With rSCAN, we obtain for hexagonal PSbTi₂ (space group P6₃/mmc) a volume of the unit cell of 143.6 Å³ and a number of formula units Z of 2.
With PBEsol, we obtain for orthorhombic Au₅FePd₆ (space group Cmmm) a volume of the unit cell of 368.6 Å³ and a number of atoms in the cell of 24.
Calculations on orthorhombic Cs₂F₆Po (space group Cmcm) with HSE06 yield a volume of the unit cell of 731.5 Å³ and a number of atoms in the cell of 36.
With r2SCAN+SOC, we obtain for monoclinic Al₃Pt (space group P2₁/m) a volume of the unit cell (Z = 2) of 123.2 Å³.
Calculations on tetragonal Co₄In₃Zn (space group P4/mmm) with LDA yield a volume of the unit cell of 107.1 Å³, a number of atoms in the cell of 8 and a volume per atom of 13.39 Å³.
With r2SCAN, we obtain for Sr5Ca4MgTe10 (space group P2/m) a volume of the unit cell of 1410 Å³, a number of formula units Z of 2 and a volume per atom of 35.24 Å³.
Calculations on orthorhombic CdGeO₄Zn (space group Imma) with SevenNet-0 (machine-learned potential) yield a volume of the unit cell of 342.8 Å³ and a number of atoms in the cell of 28.
With r2SCAN, we obtain for triclinic O₄₈Pb₁₆WZr₁₅ (space group P1) a volume of the unit cell (Z = 1) of 1155 Å³.
Calculations on LaW2As5 (space group P21/c) with r2SCAN+rVV10 yield a volume of the unit cell (32 atoms) of 671.7 Å³ and a volume per atom of 20.99 Å³.
With r2SCAN, we obtain for Hf2CdC (space group P63/mmc) a volume of the unit cell of 140.4 Å³ and a number of atoms in the cell of 8.
With r2SCAN, we obtain for rhombohedral Hf₂N₅NbZr₂ (space group R3m) a volume of the unit cell (hexagonal axes, 30 atoms) of 348.2 Å³.
Calculations on orthorhombic ordered Sn₀.₂₅Ge₀.₇₅C (space group Amm2) with r2SCAN yield a volume of the unit cell of 216.8 Å³ and a number of atoms in the cell of 16.
With r2SCAN, we obtain for orthorhombic Au₂In₈Ir₃ (space group Cmmm) a volume of the unit cell (26 atoms) of 541.6 Å³.
Calculations on La2CoAlO6 (space group P4/mmm) with PBE yield a volume of the unit cell of 110.6 Å³ and a number of formula units Z of 1.
Calculations on orthorhombic CoCsHoSe₃ (space group Cmcm) with r2SCAN+rVV10 yield a volume of the unit cell (Z = 4) of 692.9 Å³ and a volume per atom of 28.87 Å³.
Calculations on cubic N₃Zr₄ (space group Pm3̄m) with r2SCAN yield a volume of the unit cell of 96.32 Å³ and a number of atoms in the cell of 7.
Calculations on tetragonal Be₂CuRu (space group P4/mmm) with r2SCAN yield a volume of the unit cell of 40.32 Å³ and a number of atoms in the cell of 4.
Calculations on Fe2BP3O12 (space group P63/m) with HSE06 yield a volume of the unit cell (Z = 2) of 421.6 Å³ and a volume per atom of 11.71 Å³.
With PBEsol, we obtain for tetragonal Os₂Si₂Y (space group I4/mmm) a volume of the unit cell (10 atoms) of 164.4 Å³.
Calculations on monoclinic Ni₃Pt₄Si₄V (space group Pm) with PBEsol yield a volume of the unit cell of 154.1 Å³ and a number of atoms in the cell of 12.
With r2SCAN, we obtain for monoclinic AgS₂ (space group Cc) a volume of the unit cell of 519.9 Å³, a number of atoms in the cell of 24 and a volume per atom of 21.66 Å³.
Calculations on hexagonal Ag₂Te₃V₂ (space group P6₃/mmc) with r2SCAN yield a volume of the unit cell (14 atoms) of 330.8 Å³.
Calculations on orthorhombic zinc tin nitride (space group Pna2₁) with r2SCAN yield a volume of the unit cell of 215.5 Å³ and a number of atoms in the cell of 16.
Calculations on Ruddlesden-Popper Ba₃S₇Zr₂ (space group P4₂/mnm) with PBE yield a volume of the unit cell of 1298 Å³ and a number of formula units Z of 4.
Calculations on rhombohedral CoLuNiO₄ (space group R3m) with PET-OMat-S (machine-learned potential) yield a volume of the unit cell (hexagonal axes, 21 atoms) of 251.8 Å³ and a volume per atom of 11.99 Å³.
Calculations on TaPtSe4 (space group P2/m) with rev-vdW-DF2 yield a volume of the unit cell of 135.5 Å³ and a number of formula units Z of 1.
With r2SCAN+rVV10, we obtain for cubic Bi₄Ce₃Pt₃ (space group I4̄3d) a volume of the unit cell of 1008 Å³, a number of formula units Z of 4 and a volume per atom of 25.21 Å³.
Calculations on AlGaS2Te (space group Pmm2) with HSE06 yield a volume of the unit cell (20 atoms) of 518.8 Å³.
With r2SCAN+D3(BJ), we obtain for rhombohedral HfPt₂S₆ (space group R3̄) a volume of the unit cell (hexagonal axes) of 549.9 Å³, a number of formula units Z of 3 and a volume per atom of 20.37 Å³.
With LDA, we obtain for tungstenite (tungsten disulfide) (space group P6₃/mmc) a volume of the unit cell of 102.0 Å³ and a number of atoms in the cell of 6.
With r2SCAN, we obtain for AgPt5 (space group C2/m) a volume of the unit cell of 186.2 Å³ and a number of atoms in the cell of 12.
Calculations on tetragonal BaCu₂O₄ (space group I4₁/a) with MACE-MPA-0 (machine-learned potential) yield a volume of the unit cell (28 atoms) of 390.3 Å³.